Li2AgCrCl6 in R3 / r2SCAN+U / electron density of states mass 5.1 m_e / effective density of conduction states at 300 K 2.9e+20 per cm³ / distance to the next conduction band of its spin 0.11 eV / distance to the conduction bottom of the other spin 1.18 eV / hole mass 5.7 m_e / hole density of states mass 7.7 m_e
C13H14N3O4P in C2 / r2SCAN+rVV10 / electron density of states mass 11 m_e / effective density of conduction states at 300 K 9e+20 per cm³ / distance to the next conduction band 0.14 eV / hole mass 26 m_e / hole density of states mass 15 m_e / effective density of valence states at 300 K 1.4e+21 per cm³